P2/c ZnWO4(010) on Pm-3m Ca3SnO(100) | r2SCAN+rVV10 | work of separation 1.24 J/m2 | d_min (film–substrate) 1.95 Å | interface dipole 2.09 eV
Fm-3m ScSb(100) on C2/c Bi2Se3O10(11-1) | r2SCAN+rVV10 (remark: this method failed a lab check: work of separation) | work of separation 0.849 J/m2